crystal; symmetry; method; result
NaTl2GaF6; #166; DFT-r2SCAN; unit cell volume (hexagonal axes, 60 atoms) 927.0 Å³
CoNi4Si10; #87; DFT-PBEsol; "unit cell volume 385.0 Å³; number of atoms in the cell 30; volume per atom 12.83 Å³"
BeZnCdTe3; #9; DFT-PBEsol; "unit cell volume 662.6 Å³; number of formula units Z 4"
AuZn4; #139; MACE-MPA-0 (machine-learned potential); "unit cell volume 157.2 Å³; number of atoms in the cell 10"
Y5Ir2Te2; #64; r2SCAN+rVV10; unit cell volume (36 atoms) 930.2 Å³
MgFeGe2O6; #15; r2SCAN+U; unit cell volume (Z = 4) 446.0 Å³
titanium monotelluride (TiTe); #216; DFT-PBE; "unit cell volume 258.0 Å³; number of formula units Z 4"
Gd5O4(SeO3)2Br3; #12; DFT-r2SCAN; "unit cell volume 693.6 Å³; number of atoms in the cell 40; volume per atom 17.34 Å³"